{"formula": "Ca2MgMoO6", "sg": "Fm-3m", "xc": "DFT-r2SCAN", "volume of the conventional unit cell (Z = 4) [Å³]": 469.3}
{"formula": "NiPdP2S2", "sg": "P21", "xc": "DFT-r2SCAN", "unit cell volume [Å³]": 200.9, "number of atoms in the cell": 12}
{"formula": "KAlPH", "sg": "P6_3mc", "xc": "optPBE-vdW", "unit-cell volume (Z = 2) [Å³]": 165.1}
{"formula": "Sr2Ag2Al", "sg": "Immm", "xc": "r²SCAN+SOC", "volume of the conventional unit cell [Å³]": 271.4, "number of atoms in the cell": 10}